Simulation summary

When zirconium silicon telluride (P4/nmm, No. 129) is calculated with DFT-LDA, the unit-cell volume (6 atoms) is 123.9 Å³.
When Ho$_{5}$O$_{12}$Re$_{2}$ (C2/m, No. 12) is calculated with r2SCAN meta-GGA, the unit-cell volume (Z = 2) is 488.7 Å³ and the volume per atom is 12.86 Å³.
We ran DFT (PBE) on Nb$_{2}$O$_{8}$TaV (P2/m, No. 10) and found that its unit-cell volume (12 atoms) is 140.5 Å³.
We ran DFT (PBE) on Cr$_{2}$Rh$_{2}$Tm (Fddd, No. 70) and found that its unit-cell volume (Z = 8) is 713.2 Å³ and its volume per atom is 17.83 Å³.
We ran r2SCAN+U on CCl$_{2}$Cr$_{2}$ (P$\bar{3}$m1, No. 164) and found that its unit-cell volume is 77.85 Å³ and its number of atoms in the cell is 5.
We ran r2SCAN meta-GGA on Ag5Se (P-62m) and found that its unit-cell volume is 108.5 Å³ and its number of formula units Z is 1.
We ran revTPSS on Ba$_{2}$O$_{6}$TiZr (Fm$\bar{3}$m, No. 225) and found that its unit-cell volume is 556.7 Å³, its number of atoms in the cell is 40 and its volume per atom is 13.92 Å³.
We ran r2SCAN meta-GGA on AgCu$_{2}$Pd$_{3}$ (P$\bar{3}$m1, No. 164) and found that its unit-cell volume (6 atoms) is 85.57 Å³.
We ran r2SCAN meta-GGA on MgPb$_{4}$S$_{5}$ (Immm, No. 71) and found that its unit-cell volume is 499.5 Å³ and its number of atoms in the cell is 20.
We ran r2SCAN meta-GGA on lithium scandium oxide (P4$_{1}$2$_{1}$2, No. 92) and found that its unit-cell volume is 205.6 Å³, its number of formula units Z is 4 and its volume per atom is 12.85 Å³.
We ran r2SCAN+rVV10 on MnSbO4 (P-1) and found that its unit-cell volume (Z = 2) is 130.2 Å³.
We ran EAM (force field) on Ag$_{6}$AuCu$_{3}$ (C2, No. 5) and found that its unit-cell volume (Z = 2) is 314.3 Å³.
We ran PET-OMat-S (machine-learned potential) on Mg2PN3 (Cmce) and found that its unit-cell volume (Z = 8) is 497.6 Å³ and its volume per atom is 10.37 Å³.
When Ba2PdH (Fd-3m) is calculated with r2SCAN meta-GGA, the unit-cell volume is 1944 Å³, the number of atoms in the cell is 64 and the volume per atom is 30.37 Å³.
When Hg$_{2}$MgSTe$_{2}$ (I$\bar{4}$m2, No. 119) is calculated with DFT (PBEsol), the unit-cell volume (12 atoms) is 371.7 Å³.
We ran r2SCAN meta-GGA on L12 scandium trialuminide and found that its unit-cell volume (Z = 1) is 68.23 Å³.